Computed values

| Crystal | Symmetry | Method | Result |
|---|---|---|---|
| B20 CoGe | P213 | PBE | volume of the unit cell 99.29 Å³; number of formula units Z 4 |
| MgZr$_{2}$N | Cmcm | HSE06 | cell volume 277.7 Å³; number of atoms in the cell 16 |
| Ca$_{2}$Na$_{2}$AsP | P-4m2 | PBEsol | volume of the conventional unit cell 156.8 Å³; number of formula units Z 1 |
| Nb6Pd7 | R-3m | SevenNet-l3i5 (machine-learned potential) | volume of the conventional unit cell (hexagonal axes, Z = 3) 649.7 Å³ |
| Ti$_{2}$CO$_{2}$ | R-3m | r2SCAN+rVV10 | conventional cell volume (hexagonal axes) 165.2 Å³; number of atoms in the cell 15; volume per atom 11.01 Å³ |
| CaF2-type cobalt disilicide | - | LDA | conventional cell volume (Z = 4) 147.6 Å³; volume per atom 12.30 Å³ |
| omeiite (OsAs$_{2}$) | - | HSEsol | volume of the conventional unit cell (Z = 2) 98.76 Å³ |
| Sn2PbTe3 | P6322 | r2SCAN-L | volume of the conventional unit cell 408.1 Å³; number of atoms in the cell 12; volume per atom 34.01 Å³ |
| MgBa$_{2}$S$_{2}$Br$_{2}$ | I4/mmm | LDA | volume of the unit cell 384.1 Å³; number of atoms in the cell 14 |
| Sn5Ge3Si4 | P3m1 | PBEsol | volume of the unit cell (12 atoms) 317.0 Å³ |
| In$_{2}$TaZr$_{3}$C$_{2}$ | P3m1 | vdW-DF3-opt1 | volume of the unit cell (8 atoms) 138.2 Å³ |
| CuPt$_{2}$La | Cmmm | r2SCAN | unit cell volume 147.3 Å³; number of formula units Z 2 |
| Lu2TeH4 | R-3m | ωB97X | cell volume V (hexagonal axes) 273.6 Å³; number of atoms in the cell 21 |
| CoThC | P4$_{2}$/mmc | r2SCAN | cell volume (Z = 2) 99.60 Å³ |
| Ta$_{3}$CB$_{2}$ | Amm2 | PBEsol | cell volume (Z = 4) 283.5 Å³ |
| ScPd15Cu4 | P4/mmm | r2SCAN | volume of the conventional unit cell 289.0 Å³; number of formula units Z 1 |